Simulation summary

Q: What does r²SCAN give for monoclinic dibarium silicate (P2<sub>1</sub>/m)?
A: The m<sub>e</sub>* at 15° from [101] is 0.44 m0, the m<sub>e</sub>*[010] is 0.46 m0 and the m<sub>e</sub>* at 2° from [10−1] is 0.59 m0.

Task: estimate the r²SCAN result for HfIrCuIn (F-43m).
Answer: total DOS at the Fermi energy calculated with SOC 0.56 per eV per atom

Q: What does r²SCAN give for tetragonal Cr<sub>5</sub>P<sub>4</sub> (I4/m)?
A: The stiffness coefficient c<sub>11</sub> is 137 GPa, the stiffness coefficient c<sub>12</sub> is 45.8 GPa, the stiffness coefficient c<sub>13</sub> is 17.2 GPa, the stiffness coefficient c<sub>33</sub> is 151 GPa, the stiffness coefficient c<sub>44</sub> is 79.6 GPa and the stiffness coefficient c<sub>66</sub> is 88.4 GPa.

Q: What does r2SCAN+rVV10 give for tetragonal NbBaAs (P4/nmm)?
A: The electronic density of states at the Fermi level N(E<sub>F</sub>) is 0.27 per eV per atom.

Q: What does r²SCAN give for orthorhombic AuGe<sub>2</sub> (Pnnm)?
A: The transport spin polarization (negative if minority spins dominate) is 0.00 %, the minimum plasma energy ħω_p over all directions is 3.82 eV, the largest principal value of the plasma frequency tensor is 6.72 eV, the product of bulk resistivity and electron mean free path is 15.6 10⁻¹⁶ Ω m², the best-axis resistivity scaling figure of merit ρ<sub>0</sub> × λ is 11.1 10⁻¹⁶ Ω m² and the (ρλ)_max (worst axis) is 34.7 10⁻¹⁶ Ω m².

Q: What does r²SCAN give for tetragonal AlMnZr<sub>2</sub> (P4/mmm)?
A: The net spin moment is 0.00 μB per atom.

Task: estimate the r2SCAN+D4 result for orpiment (As2S3) (P21/c).
Answer: energy cost of exfoliation per unit area (ΔE<sub>exf</sub>) 16.3 meV Å⁻², monolayer ionization potential 6.147 eV, 2D magnetization M<sub>2D</sub> of a freestanding layer 0 μB per nm², computed smallest direct bandgap minus fundamental bandgap of an isolated layer 0.17 eV and computed E<sub>g</sub>(monolayer) − E<sub>g</sub>(bulk) 0.43 eV

Task: estimate the strained cells' stresses (r2SCAN+rVV10) result for monoclinic HfCu<sub>2</sub>Se<sub>3</sub> (C2/m) (temperature: 600, bands: hse06, carriers: holes, doping: 19).
Answer: input longitudinal modulus for the AMSET calculation 97 GPa

Q: What does r2SCAN+rVV10 give for rhombohedral bismuth antimonide (R3m)?
A: The LSPR quality factor −ε′/ε″ (λ = 633 nm) is 0.28, the solar absorptance at zero transmittance is 27 %, the luminous transmittance T<sub>lum</sub> for a 10 nm thin film is 8 %, the hyperbolic bandwidth is 0.00 eV and the mean imaginary dielectric constant ε₂ due to interband transitions at wavelengths of 800 to 2500 nm is 76.

Task: estimate the MACE-MPA-0 (machine-learned potential) result for orthorhombic ZrHf<sub>2</sub>N (Cmmm) (+1.2% uniaxial strain parallel to [010]).
Answer: wavenumber of the lowest-lying optical phonon at the Brillouin zone centre (negative if imaginary) 77.15 cm^-1

Task: estimate the r²SCAN result for monoclinic Au<sub>8</sub>PdMg<sub>2</sub> (C2/m).
Answer: optical reflectivity R at 450 nm 48 %, optical reflectivity R at 550 nm 64 %, optical reflectivity R at 633 nm 74 % and optical reflectivity R at 650 nm 76 %

Q: What does r2SCAN+rVV10 give for C12H24CaCl2N6O7 (C2)?
A: The stiffness coefficient c<sub>44</sub> is 6.9 GPa, the stiffness coefficient c<sub>55</sub> is 7.5 GPa, the stiffness coefficient c<sub>66</sub> is 9.0 GPa, the stiffness coefficient c<sub>15</sub> is -5.7 GPa, the stiffness coefficient c<sub>25</sub> is -1.4 GPa and the stiffness coefficient c<sub>35</sub> is -4.0 GPa.

Task: estimate the LDA result for hexagonal CuCo<sub>3</sub> (P-6m2) (-0.8% biaxial strain parallel to (0001)).
Answer: net spin moment 1.13 μB per atom

Task: estimate the r2SCAN+rVV10 result for CsDyZnTe3 (Cmcm) (at 300 K).
Answer: median velocity of phonons carrying heat along the best-conducting direction 1.2 km s⁻¹ and median lifetime of heat-carrying phonons along the direction of highest thermal conductivity 12 ps

Task: estimate the r²SCAN result for hexagonal Ni<sub>3</sub>Mg<sub>2</sub>Si (P6<sub>3</sub>/mmc).
Answer: ε″ (interband, 0.5 eV) 122, ε″ (interband, 0.75 eV) 72, ε″ (interband, 1 eV) 47, ε″ (interband, 1.25 eV) 32, ε″ (interband, 1.5 eV) 22 and ε″ (interband, 2 eV) 16

Task: estimate the r²SCAN result for a neutral Al vacancy in Lu3Al5O12 (Ia-3d) (site 24d at 0.38 0 0.25, Al-rich).
Answer: defect formation energy without geometry optimisation 13.02 eV and change in total magnetization 1 μ_B